| formula | space group | system | theory | theoretical first bright exciton energy (based on the G0W0 gap) [eV] |
|---|---|---|---|---|
| K2Al2As2O7 | P-3m1 | gap: G0W0 | the Bethe-Salpeter equation (on r2SCAN's bands, from G0W0's gap) | 5.90 |
| Na3VO3Se | R3c | gap: G0W0 | the Bethe-Salpeter equation (on r2SCAN's bands, from G0W0's gap) | 3.64 |
| Li9NS3 | Pm-3m | - | the Bethe-Salpeter equation (on r2SCAN's bands, from G0W0's gap) | 4.01 |
| CsB(OH)4 | P42_12 | gap: G0W0 | the Bethe-Salpeter equation (on r2SCAN's bands, from G0W0's gap) | 8.15 |
| Rb2SeCl6 | Fm-3m | - | the Bethe-Salpeter equation (on r2SCAN's bands, from G0W0's gap) | 3.73 |
| Cs2S3O6 | C2/c | gap: G0W0 | the Bethe-Salpeter equation (on r2SCAN's bands, from G0W0's gap) | 6.10 |
| alpha-LiAlO2 | R-3m | gap: G0W0 | the Bethe-Salpeter equation (on r2SCAN's bands, from G0W0's gap) | 9.43 |
| BaYZn3GaO7 | P6_3mc | - | the Bethe-Salpeter equation (on r2SCAN's bands, from G0W0's gap) | 4.36 |